Simulation summary

When tetragonal Mn₂KAsTe (space group I4mm) is calculated with r2SCAN+rVV10, the calculated E_gap is 0.9 eV.